{"compound": "CdMg2Se3", "space_group": "Cc", "system": "holes", "method": "r²SCAN + spin-orbit coupling", "highest power factor over relaxation time (300 K) [×10¹⁰ W/(m K² s)]": 9.8, "highest power factor over relaxation time (600 K) [×10¹⁰ W/(m K² s)]": 25, "highest power factor over relaxation time (900 K) [×10¹⁰ W/(m K² s)]": 36}
{"compound": "fergusonite LuNbO4", "space_group": "C2/c", "system": "electrons", "method": "HSE06 + spin-orbit coupling", "highest power factor over relaxation time (300 K) [×10¹⁰ W/(m K² s)]": 21, "highest power factor over relaxation time (600 K) [×10¹⁰ W/(m K² s)]": 39, "highest power factor over relaxation time (900 K) [×10¹⁰ W/(m K² s)]": 42}
{"compound": "TlTmS2", "space_group": "R-3m", "system": "electrons", "method": "hybrid DFT (HSE06)", "highest power factor over relaxation time (300 K) [×10¹⁰ W/(m K² s)]": 12, "highest power factor over relaxation time (600 K) [×10¹⁰ W/(m K² s)]": 34, "highest power factor over relaxation time (900 K) [×10¹⁰ W/(m K² s)]": 59}
{"compound": "ordered BeGe0.5Si0.5N2", "space_group": "I-4", "system": "electrons", "method": "HSE06 + spin-orbit coupling", "highest power factor over relaxation time (300 K) [×10¹⁰ W/(m K² s)]": 6.7, "highest power factor over relaxation time (600 K) [×10¹⁰ W/(m K² s)]": 21, "highest power factor over relaxation time (900 K) [×10¹⁰ W/(m K² s)]": 40}